Computed values

With r2SCAN, we obtain for Na3Cr3SnS8 (R-3m) an electron effective mass of 0.53 m_e. Calculations on CaSbO$_{2}$I (Cmcm) with r2SCAN yield an electron effective mass of 0.78 m_e.